Simulation summary

HSE06 gives SrCaMgSbP (Cmc21, #36) a calculated band gap Eg of 1.48 eV.
PBEsol predicts that FeGa2S4 (P-42m) (on the lattice of FeGa2Se4) has a lowest optical phonon frequency at Γ (imaginary shown as negative) of 102.6 cm-1.
r2SCAN gives Sc4TiPt5 (P4/mmm, #123) a worst-axis resistivity scaling figure of merit ρ0 × λ of 17.0 ×10⁻¹⁶ Ω m².
HSE06+SOC predicts that electron carriers in Y2Cu2O2SeS (P4mm, #99) has a Seebeck coefficient at 300 K and a carrier concentration of 1e+18 cm⁻³ of -359 μV K⁻¹, a Seebeck coefficient at 300 K and a carrier concentration of 1e+19 cm⁻³ of -174 μV K⁻¹ and a Seebeck coefficient at 300 K and a carrier concentration of 1e+20 cm⁻³ of -54 μV K⁻¹.